DFT results

Formula & Symmetry & Method & Result \\
\hline
Al$_{2}$Zn$_{2}$SrGe$_{2}$ & R$\bar{3}$m, No. 166 & DFT-r2SCAN & volume of the unit cell (hexagonal axes, Z = 3) 439.3 Å³; volume per atom 20.92 Å³ \\
Ta$_{2}$Nb$_{2}$GeSi & P4mm, No. 99 & DFT-HSE06 & unit cell volume 100.9 Å³; number of formula units Z 1; volume per atom 16.81 Å³ \\
SnNaI$_{3}$ & Pnma, No. 62 & DFT-HSE06 & cell volume V (20 atoms) 793.6 Å³; volume per atom 39.68 Å³ \\
Cu$_{2}$Ti$_{4}$O & Fd$\bar{3}$m, No. 227 & DFT-r2SCAN & unit-cell volume 1477 Å³; number of atoms in the cell 112 \\
InPbIBr$_{2}$ & P$\bar{1}$, No. 2 & BEEF-vdW & unit cell volume 443.5 Å³; number of atoms in the cell 10 \\
Ni$_{3}$LiH$_{4}$ & Pm$\bar{3}$n, No. 223 & DFT-r2SCAN & unit cell volume (Z = 2) 107.0 Å³ \\
SmAlO3 & R-3c & DFT-PBE & cell volume (hexagonal axes, Z = 6) 320.1 Å³ \\
AuAlGa & F-43m & DFT-r2SCAN & conventional cell volume 219.3 Å³; number of formula units Z 4 \\